First-principles data

1. Ir2 S4 Zn1 (Fd3̄m, No. 227), T = 300 K: DFT (r2SCAN) frequency below which heat is carried (50%) 59 cm-1, frequency below which heat is carried (90%) 101 cm-1
2. TaI2Cl2 (Immm), self-trapped electron: r2SCAN+rVV10 trapping energy 0.07 eV, level below conduction band 0.33 eV, distortion energy 0.26 eV
3. C3 Hf2 N1 Ta2 (Pmmm, No. 47): r2SCAN+SOC calculated band gap 0.00 eV
4. Cl2 F1 La1 (R3m, No. 160), pressurized to 8 GPa: r2SCAN+D3(BJ) (remark: doubtful: two programs disagree under rev-vdW-DF2) calculated band gap 4.39 eV